Simulation summary

DFT-PBEsol gives Nb2Co2NiPtSi4 in C222 a unit-cell volume (20 atoms) of 264.0 Å³.
MACE-MPA-0 (machine-learned potential) predicts that ZrRu2Nb2N5 in Imm2, No. 44 has a cell volume (20 atoms) of 217.5 Å³.
DFT-PBEsol gives InGaSTe in Pmn2_1, No. 31 a unit cell volume of 200.4 Å³ and a number of formula units Z of 2.
DFT (r2SCAN) gives IrGe in F-43m, No. 216 a volume of the conventional unit cell of 164.6 Å³ and a number of atoms in the cell of 8.
DFT-PBEsol gives W2MoCo3 in Pmm2, No. 25 a cell volume V of 76.95 Å³ and a number of formula units Z of 1.
rigid-ion Morse (force field) predicts that ZrSiO4 in P321 has a unit cell volume of 256.0 Å³ and a number of formula units Z of 2.
PET-OMat-S (machine-learned potential) gives Sc2ZrMg in Pmm2, No. 25 a unit cell volume of 94.53 Å³, a number of atoms in the cell of 4 and a volume per atom of 23.63 Å³.
DFT-PBEsol predicts that Hf3ZrV4Sn4 in Amm2, No. 38 has a unit-cell volume of 451.1 Å³ and a number of formula units Z of 2.
PET-OMat-S (machine-learned potential) predicts that NaAg2InCl6 in R3, No. 146 has a unit-cell volume (hexagonal axes, 30 atoms) of 760.8 Å³.
DFT-PBEsol gives In2BiSe in R-3m, No. 166 a unit cell volume (hexagonal axes) of 325.3 Å³ and a number of formula units Z of 3.
DFT (r2SCAN) gives AgTlTe in Pnma a unit cell volume (Z = 4) of 342.1 Å³.
PET-MAD-S 1.6 (machine-learned potential) predicts that BaSr3SnGe3 in Pmm2, No. 25 has a volume of the unit cell of 252.0 Å³, a number of formula units Z of 1 and a volume per atom of 31.50 Å³.
DFT (r2SCAN) predicts that La4FeAg in C2/c, No. 15 has a cell volume (Z = 4) of 725.5 Å³.
HSEsol predicts that Li5InTe4 in I-42m, No. 121 has a unit cell volume of 535.0 Å³ and a number of formula units Z of 2.
DFT (LDA) predicts that TiAg2In in P4mm has a cell volume of 68.02 Å³ and a number of atoms in the cell of 4.
DFT (r2SCAN) predicts that zinc blende MgTe has a volume of the unit cell (Z = 4) of 269.6 Å³ and a volume per atom of 33.71 Å³.
r²SCAN+D3(BJ) predicts that HfS2Br2 in C2/m, No. 12 has a volume of the unit cell (20 atoms) of 515.8 Å³.
r²SCAN+rVV10 predicts that Zn2PCl in P3m1, No. 156 has a cell volume of 87.88 Å³ and a number of formula units Z of 1.
DFT (LDA) gives VPt3Se8 in P2/m, No. 10 a conventional cell volume (Z = 1) of 239.6 Å³.
DFT (r2SCAN) predicts that NaAu5Zn in I-4m2, No. 119 has a unit cell volume of 257.4 Å³ and a number of formula units Z of 2.
DFT-PBEsol predicts that GeSb2Te4 in I-4m2 has a unit-cell volume (Z = 2) of 429.5 Å³.
DFT-PBE gives WCrO6 in Pmma a cell volume of 233.5 Å³ and a number of atoms in the cell of 16.
r²SCAN+U predicts that Co3F7 in P-1, No. 2 has a unit cell volume (20 atoms) of 252.8 Å³.
r²SCAN+rVV10 gives SnSiC3 in R3m, No. 160 a cell volume (hexagonal axes, 30 atoms) of 358.0 Å³.